First-principles data

[HSE06 + SOC] ferrielectric CIPS, electron carriers: 900 K Seebeck coefficient when doped to 1e+18 carriers per cubic centimeter = -526 uV/K, 900 K Seebeck coefficient when doped to 1e+19 carriers per cubic centimeter = -331 uV/K, 900 K Seebeck coefficient when doped to 1e+20 carriers per cubic centimeter = -158 uV/K, 900 K Seebeck coefficient when doped to 1e+21 carriers per cubic centimeter = -66 uV/K
[r2SCAN+rVV10] MgMnSe2 [Pna21]: EFG tensor eigenvalue V_zz for Mg = 0.088 ×10²¹ V/m², η_Q(Mg) = 0.52, absolute value of eQV_zz/h at the magnesium nucleus = 0.424 MHz, highest zero-field quadrupole resonance frequency of the Mg nuclei = 0.121 MHz, EFG tensor eigenvalue V_zz for Mn = -0.067 ×10²¹ V/m², η_Q(Mn) = 0.25
[DFT (r2SCAN)] perovskite-type PrRh3B: 450 nm reflectance = 56 %, 550 nm reflectance = 52 %, 633 nm reflectance = 54 %, 650 nm reflectance = 54 %
[SevenNet-0 (machine-learned potential)] VCoGe2 [P4/nmm] (remark: doubtful: it relaxed to a cell whose proportions differ from the given one's by over 8%): cell volume per atom = 13.8 Å^3/atom
[DFT (r2SCAN)] Sr3Ca7Au4 [C2/m]: mean atoms-in-molecules (AIM) charge on Sr = 1.23 e, mean atoms-in-molecules (AIM) charge on Ca = 1.02 e, mean atoms-in-molecules (AIM) charge on Au = -2.70 e
[r2SCAN+rVV10] Pb4HgBr8 [C2/m]: m_e* (DOS) = 1.0 m_e, 300 K effective density of conduction-band states N_C = 2.6e+19 per cm³, energy offset of the second conduction band from the first = 0.34 eV, hole effective mass m_p* = 4.3 m_e, effective hole mass for density of states calculations = 7.0 m_e, hole effective density of states (Nv) at 300 K = 4.7e+20 per cm³
[DFT (r2SCAN)] SrCaRh2Si2 [P4mm]: CIELAB lightness L* = 74, color coordinate a* = 1, colour coordinate b* = 15, CIE 1976 a,b chroma = 15
[HSEsol+SOC] MgTaRh2 [P4/mmm], (110) surface, 6.4 Å thick film (remark: doubtful: it includes the strain energy of another functional's geometry): surface energy = 2.12 J/m2
[r2SCAN+rVV10] Pbcn Mo2C(101) on Pnma BaH2(001) (remark: this method failed a lab check: work of separation): work of interfacial separation = 2.06 J/m2
[evGW@r2SCAN] Al2TeSe [R3m], on the lattice of Ga2TeSe: computed lowest direct bandgap = 2.330 eV
[vdW-DF] C4H12Cl2CoN20 [P4nc], pressurized to 8 GPa: CBM effective mass = 1.25 m_e
[r2SCAN+U] Na3V(SO4)3 [P-1]: single-crystal elastic constant C11 = 57.7 GPa, single-crystal elastic constant C12 = 28.8 GPa, single-crystal elastic constant C13 = 29.5 GPa, single-crystal elastic constant C22 = 70.2 GPa, single-crystal elastic constant C23 = 36.8 GPa, single-crystal elastic constant C33 = 83.0 GPa
[DFT (r2SCAN)] ScZr2Ru4Al [R-3m]: density of states at the Fermi energy = 0.46 per eV per atom
[DFT (r2SCAN)] PrAu3Al7 [R-3c]: intraband plasma frequency Ω_p = 3.6 eV, square root of the mean-square Fermi velocity = 0.72 ×10⁶ m/s, ω_log = 19 meV, coupling-weighted RMS phonon energy = 25 meV, electron-phonon coupling constant λ times mean square phonon energy = 120 meV², phonon energy at 50% of the integrated e-ph coupling strength λ = 19 meV
[DFT-PBEsol] Sn2HfSiO8 [Imm2]: lowest ω_opt(Γ) (< 0 if imaginary) = 61.55 1/cm, relative permittivity ε_r (electronic contribution, averaged over directions) = 4.490, isotropic average of the lattice thermal conductivity tensor at 300 K = 12.20 W/m·K, isotopically pure lattice thermal conductivity κ_pure at 300 K, averaged over x, y and z = 12.38 W/m·K, mean long-wavelength refractive index = 2.119
[DFT (r2SCAN)] Sc3Pd4Ga [P4/mmm]: bulk modulus B = 128 GPa
[r2SCAN+U] V4O3F5 [Cm]: E_hull = 39 meV/atom, mass density = 4.25 g/cc
[DFT (r2SCAN)] CaSiF6·2H2O [P21/c]: single-crystal elastic constant C11 = 70.7 GPa, single-crystal elastic constant C12 = 25.2 GPa, single-crystal elastic constant C13 = 26.7 GPa, single-crystal elastic constant C22 = 83.2 GPa, single-crystal elastic constant C23 = 35.5 GPa, single-crystal elastic constant C33 = 72.9 GPa
[DFT (r2SCAN)] K2Cr3As3 [Amm2]: Cr 3d PDOS at E_F (states/eV/Cr atom) = 0.33, As 4s PDOS at E_F (states/eV/As atom) = 0.007, As 4p PDOS at E_F (states/eV/As atom) = 0.18
[r2SCAN+rVV10] CsTlHgCl6 [P312]: m_h* (ab plane) = 8.1 m_e, hole mass parallel to the c-axis = 30 m_e
[DFT (r2SCAN)] LaNi3Pd2 [P6/mmm]: lanthanum 5d occupation number per atom = 2.2, DOS-weighted average of E − E_F over occupied La 5d states = -2.88 eV, lanthanum 4f occupation number per atom = 0.2, DOS-weighted average of E − E_F over occupied La 4f states = -2.15 eV, nickel 3d occupation number per atom = 8.8, DOS-weighted average of E − E_F over occupied Ni 3d states = -1.66 eV
[hybrid DFT (HSE06)] Al4Sb3As [P-43m], Sb on the Al site (remark: further charges may be stable): double donor level (+2/+1) above E_v = 0.55 eV, double donor level (+2/+1) below E_c = 0.89 eV, donor level (+1/0) above E_v = 0.94 eV, donor level (+1/0) below E_c = 0.50 eV
[DFT (r2SCAN)] YZnGa [P63/mmc]: product of resistivity and electron mean free path along the least favourable axis = 34.3 ×10⁻¹⁶ Ω m²
[HSE06 + SOC] Al2SiSe [I-42d]: ratio of a-axis electrical conductivity to relaxation time at 900 K without doping = 0.00024 ×10¹⁸ per Ω m s, intrinsic σ/τ along c at 900 K = 0.00022 ×10¹⁸ per Ω m s
[DFT (r2SCAN)] Pd2AgAu [I4/mmm]: ε_2^inter(0.5 eV) = 59, ε_2^inter(0.75 eV) = 30, ε_2^inter(1 eV) = 25, ε_2^inter(1.25 eV) = 22, ε_2^inter(1.5 eV) = 18, ε_2^inter(2 eV) = 15
[DFT (r2SCAN)] Hf2Ga [I4/mcm]: ε_2^inter(0.5 eV) = 63, ε_2^inter(0.75 eV) = 31, ε_2^inter(1 eV) = 19, ε_2^inter(1.25 eV) = 19, ε_2^inter(1.5 eV) = 13, ε_2^inter(2 eV) = 12
[r2SCAN+rVV10] tetragonal PaAs2(001) on top of rhombohedral Pt3Te4(0001): work of interfacial separation = 0.71 J/m2, minimum interfacial distance = 2.75 angstrom, work function of PaAs2 minus that of Pt3Te4 = -0.07 eV
[HSE06+D3(BJ)] Ga7AlTe2Se6 [P3m1]: computed band gap E_g = 1.51 eV
[DFT (r2SCAN)] CaCN2 (calcium cyanamide) [Pnma]: mean atoms-in-molecules (AIM) charge on Ca = 1.60 e, mean atoms-in-molecules (AIM) charge on C = 1.71 e, mean atoms-in-molecules (AIM) charge on N = -1.66 e
[r2SCAN+U] MoO2 (molybdenum dioxide) [Fm-3m], T = 300 K: 100 × F_cubic/F_harmonic at classical thermal displacements = 11, 4ph percentage of the scattering rate of heat-carrying modes = 2, percentage of lattice thermal conductivity from wave-like tunnelling = 1
[DFT-PBEsol] CaLa2MnO6 [R-3]: bulk modulus B = 135 GPa
[r2SCAN+rVV10] HgCd2Te2Se [Cmc21], (100) surface, terminated by Te over Cd: outward relaxation of surface Te atoms relative to the slab center = 0.24 angstrom